Calculated properties

* RbNa2P (Pmmn): r2SCAN+rVV10 cell volume (8 atoms) 233.8 Å³